Within r²SCAN, Sr2Zn3SnGe4 (P-4m2) is found to have a states at the Fermi level per eV per atom of its element (Sr 4d) of 0.15, a states at the Fermi level per eV per atom of its element (Zn 3d) of 0.009, a states at the Fermi level per eV per atom of its element (Sn 5s) of 0.10, a states at the Fermi level per eV per atom of its element (Sn 5p) of 0.23, a states at the Fermi level per eV per atom of its element (Ge 4s) of 0.045 and a states at the Fermi level per eV per atom of its element (Ge 4p) of 0.25.